melt-quenched amorphous HfON (38.5 at.% Hf, 30.8 at.% O and 30.8 at.% N)
functional: r2SCAN+rVV10
remark: a learned potential made the glass
vibrational specific heat (harmonic, T = 100 K): 0.108 J/(g K)
vibrational specific heat (harmonic, T = 150 K): 0.155 J/(g K)
vibrational specific heat (harmonic, T = 200 K): 0.192 J/(g K)
vibrational specific heat (harmonic, T = 250 K): 0.221 J/(g K)
vibrational specific heat (harmonic, T = 300 K): 0.242 J/(g K)
vibrational specific heat (harmonic, T = 400 K): 0.270 J/(g K)

Nb3Si2 (110)/Mo2C (010) interface
functional: r2SCAN+rVV10
work of separation W_sep: 4.93 J/m^2
shortest film–substrate distance: 1.96 Å
contact potential difference Φ(Nb3Si2) − Φ(Mo2C): 0.22 eV

CrF6Rb (R-3)
functional: r2SCAN+U
Curie point: 0.72 K
magnetic ordering temperature in the mean-field approximation: 0.98 K
paramagnetic Curie–Weiss temperature: 0.98 K
spin wave (SW) bandwidth W_SW: 0.87 meV
magnon stiffness: 2.1 meV Å²
exchange stiffness constant: 0.01 pJ/m

As4CdGa2Sn (I-42m)
functional: r2SCAN + SOC
remark: The undoped crystal's own electrons and holes change the coefficient by 10 μV/K or more up to 10¹⁹ per cm³ at 600 K and up to 10¹⁹ at 900 K, and the second set's often at heavier doping and lower temperature too. Those values, of which some even have their sign reversed, hang on the gap, and on giving electrons and holes the same relaxation time. r2SCAN usually makes a gap too narrow. HSE06 gives these bands a gap of 0.57 eV
300 K conductivity-to-relaxation-time ratio (undoped): 0.016 ×10¹⁸ per Ω m s
600 K conductivity-to-relaxation-time ratio (undoped): 0.29 ×10¹⁸ per Ω m s
900 K conductivity-to-relaxation-time ratio (undoped): 0.91 ×10¹⁸ per Ω m s

CGaTiV (P-6m2)
functional: DFT-r2SCAN
absolute value of eQV_zz/h at the vanadium nucleus: 0.120 MHz
highest zero-field quadrupole resonance frequency of the V nuclei: 0.026 MHz
electric field gradient V_zz at C: 0.08 ×10²¹ V/m²
(V_xx − V_yy)/V_zz at the C site: 0.00

Ba6PdAg (P-31c)
functional: DFT-r2SCAN
relative change in magnetic moment per unit volumetric strain, (dM/M)/(dV/V): 0.04
modulus of hydrostatic compression: 12.2 GPa

GaZnZr2 (P4/mmm)
functional: DFT-r2SCAN
intraband plasma frequency: 3.85 eV
RMS Fermi velocity: 3.59 ×10⁵ m/s
ρ_0 × λ: 13.2 ×10⁻¹⁶ Ω m²
ω_p,min: 2.81 eV
largest principal plasma frequency: 4.27 eV
figure of merit ρλ along the optimal transport axis: 10.8 ×10⁻¹⁶ Ω m²

BaRh3Ge2 (P6/mmm)
functional: DFT-r2SCAN
percentage change in lattice constant a for a volume change of 1%: 0.42
Δc/c (%) per 1% ΔV/V: 0.17

CsGaSe3 (P2_1/c), substitutional antimony impurity at the selenium site, 4e site (0.05, 0.68, 0.86)
functional: r2SCAN+rVV10 with HSE06 band edges
remark: further charges may be stable
zero-phonon energy for electron capture at a centre of charge 0: 1.86 eV
relaxation energy for electron capture in charge state 0: 1.05 eV
⟨ħω⟩ (e⁻ capture, initial q = 0): 11 meV
S (Huang–Rhys, lower bound) for e⁻ capture at q = 0: 93.6
classical ΔE_b for nonradiative electron capture at charge 0: 0.16 eV
PL band maximum ħω_max for radiative capture of a CBM electron in charge state 0: 0.81 eV

NbO4Tc (I4_1md)
functional: DFT-r2SCAN
Nb 4d orbital occupancy per atom: 2.7
VBM-referenced center of mass of the occupied Nb 4d partial DOS: -5.03 eV
Tc 4d orbital occupancy per atom: 5.0
VBM-referenced center of mass of the occupied Tc 4d partial DOS: -3.19 eV
O 2p orbital occupancy per atom: 4.9
VBM-referenced center of mass of the occupied O 2p partial DOS: -4.80 eV

PtTi2W (Fm-3m)
functional: DFT-HSE06
remark: without LO-TO splitting
top zone-centre optical mode: 285 cm^-1

CIrLa2Pd (P4/mmm)
functional: DFT-r2SCAN
color coordinate L*: 77
a* coordinate in CIELAB color space: 1
CIELAB b*: 2
C*_ab: 2